DFT results

titanium hydride/germanium (100) stack | r2SCAN with HSE06 band edges (remark: this method failed its lab check) | n-SBH 0.56 eV | p-SBH 0.09 eV
cobalt disilicide (111)/single-layer phosphorene contact | r2SCAN+rVV10 with HSE06 band edges (remark: the sheet didn't stay whole; this method failed a lab check: a barrier's change between two contacts, against spectra) | n-SBH 0.561 eV | p-SBH 0.956 eV